Computed values

ordered Hf0.75Zr0.25O2 (space group P1) | MACE-MPA-0 (machine-learned potential) | cell volume (12 atoms) 136.8 Å³ | volume per atom 11.40 Å³
CaZnCl4 (space group I41/a) | DFT-PBEsol | unit-cell volume 543.9 Å³ | number of atoms in the cell 24
fluorite-type AuIn2 | DFT (LDA) | unit cell volume 274.9 Å³ | number of atoms in the cell 12
2H-tungsten(IV) sulfide (space group P63/mmc) | vdW-DF-C09 | volume of the conventional unit cell (Z = 2) 104.6 Å³
Hg6S2SeTe3 (space group Cm) | Stillinger-Weber (force field) | conventional cell volume (24 atoms) 711.3 Å³
PtCuAl (space group Imm2) | DFT-PBE | unit cell volume (6 atoms) 83.21 Å³ | volume per atom 13.87 Å³
zinc-blende indium monoantimonide (space group F-43m) | DFT-PBEsol | volume of the conventional unit cell 276.3 Å³ | number of atoms in the cell 8
MoNi3As3 (space group Pbam) | r²SCAN+rVV10 | volume of the conventional unit cell (Z = 4) 395.4 Å³
ilmenite-type sodium metaniobate | DFT-r2SCAN | volume of the conventional unit cell (hexagonal axes, 30 atoms) 382.7 Å³
LaBS3 (space group P21/m) | DFT-HSE06 | volume of the conventional unit cell (10 atoms) 219.8 Å³
SrHfPd2 (space group P4/mmm) | DFT-r2SCAN | cell volume (Z = 1) 86.79 Å³ | volume per atom 21.70 Å³
MgH2Se2O8 (space group P21/c) | DFT-r2SCAN | cell volume 319.8 Å³ | number of atoms in the cell 26 | volume per atom 12.30 Å³